## Ta6Fe7 in R-3m
SevenNet-l3i5 (machine-learned potential) results
volume of the conventional unit cell (hexagonal axes, 39 atoms): 547.8 Å³

## Bi2NiSiS6 in P21/c
r²SCAN+rVV10 results
unit cell volume: 880.8 Å³
number of atoms in the cell: 40

## AsInSe in Pnma, #62
rev-vdW-DF2 results
volume of the conventional unit cell: 323.5 Å³
number of formula units Z: 4

## CoRuSc2 in Fm-3m, #225
r²SCAN results
volume of the conventional unit cell: 249.8 Å³
number of formula units Z: 4
volume per atom: 15.62 Å³

## Ti3FeS6 in R-3
GFN1-xTB (tight binding) results
remark: doubtful: it relaxed to a cell whose proportions differ from the given one's by over 8%
cell volume (hexagonal axes): 480.9 Å³
number of atoms in the cell: 30

## HfMn3Zn8 in P3m1, #156
MACE-MPA-0 (machine-learned potential) results
volume of the conventional unit cell (Z = 1): 178.1 Å³

## Al2CuNi in P4/mmm, #123
MACE-MPA-0 (machine-learned potential) results
unit-cell volume (4 atoms): 49.95 Å³

## HfZrTaW3 in R3m
r²SCAN results
cell volume V (hexagonal axes, 18 atoms): 336.2 Å³
volume per atom: 18.68 Å³

## C2GaMo3 in P63/mmc, #194
SevenNet-0 (machine-learned potential) results
volume of the unit cell (Z = 2): 149.5 Å³

## Mo5Ta in C2/m, #12
r²SCAN results
conventional cell volume (12 atoms): 191.8 Å³

## Ag3In3Sn2 in Pmm2, #25
PET-OMAD-S (machine-learned potential) results
unit cell volume: 178.3 Å³
number of atoms in the cell: 8

## CrP2Ru in Pmc21, #26
SevenNet-l3i5 (machine-learned potential) results
unit cell volume (8 atoms): 103.5 Å³

## HfNi in P4/nmm, #129
r²SCAN results
unit cell volume: 64.19 Å³
number of atoms in the cell: 4

## Sn2S3Te in C2/m
rVV10 results
volume of the unit cell: 641.1 Å³
number of formula units Z: 4

## AlCu in P-1, #2
LDA results
volume of the conventional unit cell (10 atoms): 132.5 Å³

## Ge2TaTi in Pmmm, #47
HSE06 results
unit cell volume (Z = 1): 64.88 Å³